DFT results

LiAlH$_4$ [I4$_1$/a, no. 88] / r2SCAN+rVV10 / absolute Raman efficiency of the dominant line in the 1500–3000 cm⁻¹ window: 1619.7 10⁻⁹ per cm and steradian